DFT results

ThLi2Br6 (P-31m, No. 162)
functional: r²SCAN+rVV10
m_e*[001]: 19 m0